DFT results

DFT-r2SCAN gives SrPt3P [Cmcm] a ⟨q_Bader⟩(Sr) of 1.43 e, a ⟨q_Bader⟩(Pt) of -0.53 e and a ⟨q_Bader⟩(P) of 0.15 e. DFT-r2SCAN predicts that La2CoGeN [P21/m] has a ⟨q_Bader⟩(La) of 1.56 e, a ⟨q_Bader⟩(Co) of -0.22 e, a ⟨q_Bader⟩(Ge) of -1.24 e and a ⟨q_Bader⟩(N) of -1.66 e. DFT-r2SCAN predicts that Fr4NaHg3F12 [Im-3m] has a ⟨q_Bader⟩(Fr) of 0.94 e, a ⟨q_Bader⟩(Na) of 0.92 e, a ⟨q_Bader⟩(Hg) of 1.39 e and a ⟨q_Bader⟩(F) of -0.74 e. r2SCAN+rVV10 gives C8H16N4S2 [C2/c] a ⟨q_Bader⟩(C) of 0.31 e, a ⟨q_Bader⟩(H) of 0.14 e, a ⟨q_Bader⟩(N) of -1.19 e and a ⟨q_Bader⟩(S) of 0.00 e. DFT-r2SCAN predicts that PrIrGe2 [Immm] has a ⟨q_Bader⟩(Pr) of 1.59 e, a ⟨q_Bader⟩(Ir) of -1.27 e and a ⟨q_Bader⟩(Ge) of -0.16 e. DFT-r2SCAN gives CsRb2LaF6 [C2/m] a ⟨q_Bader⟩(Cs) of 0.92 e, a ⟨q_Bader⟩(Rb) of 0.91 e, a ⟨q_Bader⟩(La) of 2.31 e and a ⟨q_Bader⟩(F) of -0.84 e. DFT-r2SCAN gives KEu2F8 [C2/m] a ⟨q_Bader⟩(K) of 0.92 e, a ⟨q_Bader⟩(Eu) of 2.44 e and a ⟨q_Bader⟩(F) of -0.73 e. DFT-r2SCAN gives Fe3Pt [I4/mmm] a ⟨q_Bader⟩(Fe) of 0.43 e and a ⟨q_Bader⟩(Pt) of -1.28 e. DFT-r2SCAN predicts that Li6BeO4 [P63mc] has a ⟨q_Bader⟩(Li) of 0.88 e, a ⟨q_Bader⟩(Be) of 1.74 e and a ⟨q_Bader⟩(O) of -1.75 e. DFT-r2SCAN gives Hf5Zn [P4/mmm] a ⟨q_Bader⟩(Hf) of 0.23 e and a ⟨q_Bader⟩(Zn) of -1.16 e. DFT-r2SCAN gives RuRhP [Pnma] a ⟨q_Bader⟩(Ru) of 0.06 e, a ⟨q_Bader⟩(Rh) of 0.02 e and a ⟨q_Bader⟩(P) of -0.08 e. DFT-r2SCAN gives CeRhAsN [P4/nmm] a ⟨q_Bader⟩(Ce) of 1.95 e, a ⟨q_Bader⟩(Rh) of -0.27 e, a ⟨q_Bader⟩(As) of -0.24 e and a ⟨q_Bader⟩(N) of -1.45 e. DFT-r2SCAN predicts that Pt2Cu2Zn7 [Imm2] has a ⟨q_Bader⟩(Pt) of -1.09 e, a ⟨q_Bader⟩(Cu) of -0.09 e and a ⟨q_Bader⟩(Zn) of 0.34 e. DFT-r2SCAN predicts that SrIrCu3 [Cmcm] has a ⟨q_Bader⟩(Sr) of 1.34 e, a ⟨q_Bader⟩(Ir) of -0.80 e and a ⟨q_Bader⟩(Cu) of -0.18 e. r2SCAN+U gives Co2O(AsO4) [Pnnm] a ⟨q_Bader⟩(Co) of 1.53 e, a ⟨q_Bader⟩(As) of 2.83 e and a ⟨q_Bader⟩(O) of -1.18 e. DFT-r2SCAN predicts that La8CoAu2 [C2/m] has a ⟨q_Bader⟩(La) of 0.74 e, a ⟨q_Bader⟩(Co) of -1.78 e and a ⟨q_Bader⟩(Au) of -2.07 e. DFT-r2SCAN gives LaFeRu [Imma] a ⟨q_Bader⟩(La) of 1.15 e, a ⟨q_Bader⟩(Fe) of -0.10 e and a ⟨q_Bader⟩(Ru) of -1.04 e. DFT-r2SCAN predicts that La2TiIr4Ga3 [P-4m2] has a ⟨q_Bader⟩(La) of 1.61 e, a ⟨q_Bader⟩(Ti) of 1.40 e, a ⟨q_Bader⟩(Ir) of -1.41 e and a ⟨q_Bader⟩(Ga) of 0.34 e. DFT-r2SCAN predicts that RaHgF4 [C2/c] has a ⟨q_Bader⟩(Ra) of 1.77 e, a ⟨q_Bader⟩(Hg) of 1.31 e and a ⟨q_Bader⟩(F) of -0.77 e. DFT-r2SCAN predicts that ZrNiRh2 [P4/mmm] has a ⟨q_Bader⟩(Zr) of 1.71 e, a ⟨q_Bader⟩(Ni) of -0.21 e and a ⟨q_Bader⟩(Rh) of -0.75 e. DFT-r2SCAN gives LaIrGe [I41md] a ⟨q_Bader⟩(La) of 1.62 e, a ⟨q_Bader⟩(Ir) of -1.38 e and a ⟨q_Bader⟩(Ge) of -0.24 e. r2SCAN+rVV10 gives lorandite (TlAsS2) a ⟨q_Bader⟩(Tl) of 0.61 e, a ⟨q_Bader⟩(As) of 0.84 e and a ⟨q_Bader⟩(S) of -0.73 e. r2SCAN+U predicts that FeSeO4·H2O [C2/c] has a ⟨q_Bader⟩(Fe) of 1.56 e, a ⟨q_Bader⟩(H) of 0.65 e, a ⟨q_Bader⟩(Se) of 2.98 e and a ⟨q_Bader⟩(O) of -1.17 e. DFT-r2SCAN gives magnesium sulphite (MgSO3) [P21/c] a ⟨q_Bader⟩(Mg) of 1.78 e, a ⟨q_Bader⟩(S) of 2.63 e and a ⟨q_Bader⟩(O) of -1.47 e. DFT-r2SCAN gives PaRuPH [P4/nmm] a ⟨q_Bader⟩(Pa) of 1.77 e, a ⟨q_Bader⟩(Ru) of -0.32 e, a ⟨q_Bader⟩(P) of -0.83 e and a ⟨q_Bader⟩(H) of -0.62 e. DFT-r2SCAN predicts that Y3PdGa3 [C2/m] has a ⟨q_Bader⟩(Y) of 1.63 e, a ⟨q_Bader⟩(Pd) of -1.37 e and a ⟨q_Bader⟩(Ga) of -1.17 e. DFT-r2SCAN predicts that Hf2As [Pnma] has a ⟨q_Bader⟩(Hf) of 0.91 e and a ⟨q_Bader⟩(As) of -1.83 e. r2SCAN+rVV10 predicts that Y5SbSe4 [Immm] has a ⟨q_Bader⟩(Y) of 1.69 e, a ⟨q_Bader⟩(Sb) of -1.87 e and a ⟨q_Bader⟩(Se) of -1.65 e. DFT-r2SCAN gives Tm2Au2Sn [P42/mnm] a ⟨q_Bader⟩(Tm) of 1.69 e, a ⟨q_Bader⟩(Au) of -1.48 e and a ⟨q_Bader⟩(Sn) of -0.42 e. DFT-r2SCAN predicts that Zr4InBi2 [I-42d] has a ⟨q_Bader⟩(Zr) of 1.08 e, a ⟨q_Bader⟩(In) of -1.41 e and a ⟨q_Bader⟩(Bi) of -1.45 e. DFT-r2SCAN predicts that Ti2V2Ga3 [Cmmm] has a ⟨q_Bader⟩(Ti) of 0.90 e, a ⟨q_Bader⟩(V) of 0.34 e and a ⟨q_Bader⟩(Ga) of -0.83 e. DFT-r2SCAN gives YFe4P12 [Im-3] a ⟨q_Bader⟩(Y) of 1.85 e, a ⟨q_Bader⟩(Fe) of 0.26 e and a ⟨q_Bader⟩(P) of -0.24 e.